Calculated properties

- rhombohedral As2Te2Se in R-3m, no. 166: rev-vdW-DF2 mass density 6.03 g/cm^3, E_compound − E_competing phases -15 meV/atom
- trigonal ZnSc8In4O18 in P-3, no. 147, without spin polarization: r²SCAN mass density 5.09 g/cm^3, cohesive energy 5.93 eV/atom
- tetragonal CoIr5Al4 in P4/mmm, no. 123: r²SCAN mass density 14 g/cm^3
- orthorhombic Ba2ScAs2 in Ibam, no. 72: GGA-PBEsol mass density 4.98 g/cm^3, E_compound − E_competing phases 39 meV/atom, density of states at the Fermi energy 0.75 per eV per atom
- rhombohedral stannic selenide in R-3m, no. 166: HSE06+D3 mass density 5.627 g/cm^3, mean nearest-neighbor separation 2.698 Å, lattice parameter a 3.813 Å, mean distance between the tin site and the 6 closest atoms 2.698 Å [measured: SnSe2 (trigonal, P-3m1): density 6.01 g/cm³]
- Ge6HfSe8 in R-3: r²SCAN+rVV10 mass density 5.301 g/cm^3, mean nearest-neighbor separation 2.551 Å, lattice parameter a 9.157 Å, unit-cell edge length c 16.12 Å, mean distance between the hafnium site and the 6 closest atoms 2.688 Å
- glassy Ti0.77Ba0.23O1.77: r²SCAN+rVV10 (remark: a learned potential made the glass) ρ 4.319 g/cm^3, Young modulus 89.847 GPa, mean cationic coordination number ⟨CN⟩ 6.234, mean bond length 2.218 Å, formation energy relative to the pure elements -3.362 eV/atom
- glassy In0.91Zn0.09Ox: r²SCAN+rVV10 (remark: a learned potential made the glass) ρ 6.86 g/cm^3
- monoclinic Li2Cu2MgZnCr2O8 in P2/m, no. 10: r²SCAN+U mass density 5.22 g/cm^3
- glassy silicon aluminum oxynitride (Al/(Si+Al) = 0.41, N/(N+O) = 0.49): r²SCAN+rVV10 (remark: a learned potential made the glass) ρ 2.92 g/cm^3
- Cs2KTlPb2(CO3)2AtF3 in P-6m2: r²SCAN mass density 5.58 g/cm^3
- Sc4ZrGa5 in P4/mmm: r²SCAN mass density 5.54 g/cm^3
- tetragonal ThFe2Ge2 in I4/mmm, no. 139: r²SCAN mass density 9.21 g/cm^3
- AuGeAs in R3m: r²SCAN mass density 7.877 g/cm^3, mean nearest-neighbor separation 2.416 Å, lattice parameter a 3.744 Å, unit-cell edge length c 17.94 Å, mean distance between the germanium site and the 4 closest atoms 2.431 Å
- cubic ScNb3N4 in Pm-3m, no. 221: r²SCAN mass density 7.32 g/cm^3, E_compound − E_competing phases 200 meV/atom, cohesive energy 6.72 eV/atom, density of states at the Fermi energy 0.43 per eV per atom
- hexagonal Th3TlC2 in P6_3/mmc, no. 194: GGA-PBEsol mass density 11.29 g/cm^3, E_compound − E_competing phases -5 meV/atom, density of states at the Fermi energy 0.78 per eV per atom